Calculated properties

PdIrGe (space group P4/nmm) | PBEsol+DMFT | Sommerfeld coefficient γ 5.061 mJ/(mol K²)
orthorhombic MgHf3Ir2NiIn2 (space group No. 38) | PBEsol+DMFT | Sommerfeld coefficient γ 18.297 mJ/(mol K²)
Ti8Ir2Ga (space group C2/m) | PBEsol+DMFT | Sommerfeld coefficient γ 32.55 mJ/(mol K²)
rhombohedral divanadium trioxide (V2O3), +1% (11-20) biaxial strain, out-of-plane dimension fixed | PBEsol+DMFT | Sommerfeld coefficient γ 85.75 mJ/(mol K²)
hexagonal iron diboride (FeB2) (space group No. 191) | PBEsol+DMFT | Sommerfeld coefficient γ 9.324 mJ/(mol K²)
D022 titanium trialuminide (TiAl3) | PBEsol+DMFT | Sommerfeld coefficient γ 4.452 mJ/(mol K²)
orthorhombic Ba2CuO3 (space group No. 71) | PBEsol+DMFT | Sommerfeld coefficient γ 1.992 mJ/(mol K²)
tetragonal WCoIrRh (space group No. 119) | PBEsol+DMFT | Sommerfeld coefficient γ 23.976 mJ/(mol K²)
tetragonal IrCo(001) surface (space group No. 141), film 9.3 angstroms in thickness | PBEsol+DMFT | Sommerfeld coefficient γ 13.218 mJ/(mol K²)
WNiP (space group P-62m) | PBEsol+DMFT | Sommerfeld coefficient γ 6.498 mJ/(mol K²)
rhombohedral BaNiGa2(11-20) surface (space group No. 166), film 4.1 angstroms in thickness | PBEsol+DMFT | Sommerfeld coefficient γ 9.048 mJ/(mol K²)
Mo2VS3Se3 (space group Cm) | PBEsol+DMFT | Sommerfeld coefficient γ 13.725 mJ/(mol K²)
orthorhombic MnCo2Ga8 (space group No. 65) | PBEsol+DMFT | Sommerfeld coefficient γ 28.75 mJ/(mol K²)
cubic TaCoCu4 (space group No. 216), in the TaIrCu4 lattice | PBEsol+DMFT | Sommerfeld coefficient γ 4.896 mJ/(mol K²)
tetragonal TiMoCo3Pt3 (space group No. 115), -2.25% biaxial strain parallel to (001) | PBEsol+DMFT | Sommerfeld coefficient γ 46.672 mJ/(mol K²)
rhombohedral LiIr2CuO6 (space group No. 146) | PBEsol+DMFT | Sommerfeld coefficient γ 19.99 mJ/(mol K²)
3R-niobium(IV) sulfide (NbS2) (space group No. 160), under +3% shear between [11-20] and [0001] | PBEsol+DMFT | Sommerfeld coefficient γ 7.482 mJ/(mol K²); vs measured: unstrained NbS2 (phase not stated): Sommerfeld coefficient = 10.71 mJ/(mol K²)
tetragonal PtNiSi (space group No. 131) | PBEsol+DMFT | Sommerfeld coefficient γ 3.123 mJ/(mol K²)
tetragonal YCr2Si2 (space group No. 139) | PBEsol+DMFT | Sommerfeld coefficient γ 48.410 mJ/(mol K²)
rhombohedral CoAgCu3 (space group No. 160), -1% biaxial strain parallel to (0001) | PBEsol+DMFT | Sommerfeld coefficient γ 40.500 mJ/(mol K²)
HfVSe2S2 (space group P3m1), 4 + 4 superlattice | PBEsol+DMFT | Sommerfeld coefficient γ 33.762 mJ/(mol K²)
rhombohedral CaNi4S8 (space group No. 166) | PBEsol+DMFT | Sommerfeld coefficient γ 26.47 mJ/(mol K²)
Zr3Ir6FeCo2 (space group C2/m) | PBEsol+DMFT (remark: not the ground state) | Sommerfeld coefficient γ 60.53 mJ/(mol K²)
monoclinic Mg3Y4Co2 (space group No. 10) | PBEsol+DMFT | Sommerfeld coefficient γ 22.284 mJ/(mol K²)
hexagonal Ti4InC2S (space group No. 187) | PBEsol+DMFT | Sommerfeld coefficient γ 5.576 mJ/(mol K²)
V6ZnAu (space group Pm-3) | PBEsol+DMFT | Sommerfeld coefficient γ 77.752 mJ/(mol K²)
tetragonal ordered FeIn0.2Al0.8 (space group No. 123) | PBEsol+DMFT | Sommerfeld coefficient γ 18.970 mJ/(mol K²)
γ-titanium monoaluminide (TiAl) | PBEsol+DMFT | Sommerfeld coefficient γ 5.782 mJ/(mol K²)
tetragonal CrRhPtPd (space group No. 99) | PBEsol+DMFT | Sommerfeld coefficient γ 17.880 mJ/(mol K²)
anti-CdI2-type dititanium monoxide (Ti2O) (space group No. 164), +2% [1-100] uniaxial strain | PBEsol+DMFT | Sommerfeld coefficient γ 3.051 mJ/(mol K²)
rhombohedral palladium (Pd) (space group No. 166), (0001) surface plane, film 4.5 angstroms in thickness | PBEsol+DMFT | Sommerfeld coefficient γ 7.593 mJ/(mol K²)
tetragonal Ni4CoAl5 (space group No. 123) | PBEsol+DMFT | Sommerfeld coefficient γ 10.64 mJ/(mol K²)